Simulation summary

compound & space group & theory & result \\
\hline
CdHgSTe & R3m & MACE-MPA-0 (machine-learned potential) & unit cell volume (hexagonal axes, 24 atoms) 761.4 Å³; volume per atom 31.72 Å³ \\
Ge2NaPd3 & P6/mmm & r²SCAN & unit cell volume (6 atoms) 106.9 Å³ \\
half-Heusler HfNiSn & F-43m & vdW-DF2 & unit cell volume (12 atoms) 245.5 Å³; volume per atom 20.46 Å³ \\
MoZn6 & Fm-3m & r²SCAN & unit cell volume 442.4 Å³; number of formula units Z 4 \\